First-principles data

We ran DFT (r2SCAN) on orthorhombic Sc2Zn in Cmcm, No. 63 and found that its D(E_F) is 1.03 per eV per atom.
We ran DFT (r2SCAN) on tetragonal YTiZn2 in P4/mmm, No. 123 and found that its D(E_F) is 0.44 per eV per atom.
When orthorhombic AgBiZnO4 in Imma, No. 74 is calculated with DFT (r2SCAN), the D(E_F) is 0.085 per eV per atom.
We ran DFT (r2SCAN) on tetragonal Hf2Rh2Sn in P4/mbm, No. 127 and found that its D(E_F) is 0.26 per eV per atom.
We ran r²SCAN+rVV10 on tetragonal La2NiSb4 in P-4m2, No. 115 and found that its D(E_F) is 0.50 per eV per atom.
We ran DFT (r2SCAN) on hexagonal LaMgIn in P-62m, No. 189 and found that its D(E_F) is 0.14 per eV per atom.